At the r2SCAN shifted to the HSE06 gap + spin-orbit coupling level, CsAlPo2 [C2/c] shows a refractive index at 589 nm for light polarized at 36° to a of 2.85, a n_b(589 nm) of 3.07 and a refractive index at 589 nm at 11° to the c axis of 3.16. According to r2SCAN shifted to the HSE06 gap, tetragonal double perovskite Sr2GaSbO6 has a n(E ⊥ c) at 589 nm of 1.96 and a refractive index n_c at 589 nm of 1.97.